Computed values

Formula & Space group & Functional & Result \\
\hline
trigonal AlSc$_{2}$N$_{3}$ & P-3m1, no. 164 & PBE & cell volume V (Z = 1) 63.07 Å³; volume per atom 10.51 Å³ \\
rhombohedral Zr$_{7}$Ba$_{2}$O$_{16}$ & R-3, no. 148 & MACE-MPA-0 (machine-learned potential) & unit-cell volume (hexagonal axes, 75 atoms) 1023 Å³ \\
Ir3P2 & P4/nmm & r2SCAN & volume of the unit cell (10 atoms) 163.7 Å³ \\
Eu2ZnGe2OS6 & P-421m & HSE06 & cell volume 552.2 Å³; number of atoms in the cell 24 \\
tetragonal FeCuYBaO$_{5}$ & P4mm, no. 99 & r²SCAN+U & unit cell volume 115.8 Å³; number of atoms in the cell 9 \\
Mg6In2N & Fm-3m & SG4 & unit cell volume 684.5 Å³; number of atoms in the cell 36 \\
monoclinic In$_{2}$Sc$_{3}$Te$_{6}$ & C2/m, no. 12 & PBEsol & cell volume 661.6 Å³; number of atoms in the cell 22; volume per atom 30.07 Å³ \\
Ta6W & R-3 & PET-OMAD-S (machine-learned potential) & volume of the conventional unit cell (hexagonal axes) 364.1 Å³; number of formula units Z 3 \\
Bi2Ge2S5 & Pnma & r²SCAN+rVV10 & cell volume 826.9 Å³; number of formula units Z 4 \\
rocksalt BaO & - & LDA & unit cell volume 162.6 Å³; number of atoms in the cell 8 \\
LiAg3 & P63/mmc & PET-MAD-S 1.6 (machine-learned potential) & volume of the unit cell (Z = 2) 133.2 Å³ \\
MoC & F-43m & PBE & conventional cell volume (8 atoms) 102.9 Å³ \\
trigonal WVC & P3m1, no. 156 & PBE & cell volume V (3 atoms) 35.43 Å³ \\
MgLaIrGe2 & C2 & r2SCAN & conventional cell volume 601.0 Å³; number of atoms in the cell 30 \\
NbMo5W & Pm & r2SCAN & unit cell volume (Z = 2) 224.1 Å³ \\
Mg2SiGeO6 & R3 & LDA & unit cell volume (hexagonal axes, 30 atoms) 271.5 Å³ \\